First-principles data

compound	space group	functional	result
chalcopyrite ZnSiAs2	I-42d	r2SCAN+rVV10	volume of the unit cell 339.7 Å³; number of formula units Z 4
ZrAu$_2$Hg	Fm$\bar{3}$m, cubic	r2SCAN	conventional cell volume (Z = 4) 306.6 Å³; volume per atom 19.16 Å³
K$_2$ZnCl$_2$Br$_2$	I4/mmm, tetragonal	vdW-DF-cx	unit cell volume 397.6 Å³; number of formula units Z 2
SrGaGeH	P3m1, trigonal	HSE06	cell volume (4 atoms) 77.04 Å³
ZrCd$_2$	I4/mmm, tetragonal	PBEsol	cell volume V 122.7 Å³; number of formula units Z 2
TlPbSe$_2$	Pmmn, orthorhombic	rev-vdW-DF2	unit-cell volume 228.7 Å³; number of formula units Z 2
AgPtF$_6$	P$\bar{1}$, triclinic	r2SCAN	unit cell volume 109.0 Å³; number of atoms in the cell 8
MnFe5Cd4	P4/mmm	PBEsol	unit cell volume (10 atoms) 142.6 Å³
SrPbHf$_2$S$_4$O$_2$	Imm2, orthorhombic	PBEsol	unit cell volume (Z = 2) 403.4 Å³
AgPt	P4/mmm	EAM (force field)	volume of the unit cell (2 atoms) 30.63 Å³
Th3P4-type Sm$_3$Te$_4$	-	r2SCAN	cell volume (Z = 4) 848.1 Å³
ZrMo4VN6	R3	HISS	unit-cell volume (hexagonal axes) 351.9 Å³; number of atoms in the cell 36